## orthorhombic AlVO$_{4}$ (aluminum vanadium oxide) (C222$_{1}$, #20), element: V
harmonic phonons in HSE06 (as a correction to r2SCAN's) results
lowest optical phonon at Γ (negative if imaginary) by HSE06: 20 cm⁻¹
highest phonon at Γ without the LO shift by HSE06: 1103 cm⁻¹
lowest phonon among the waves that double the cell (negative if imaginary) by HSE06: 13 cm⁻¹
most imaginary phonon (negative, or 0 if there is none) by HSE06: 0 cm⁻¹
top of the phonon spectrum by HSE06: 1104 cm⁻¹
mean phonon frequency by HSE06: 452 cm⁻¹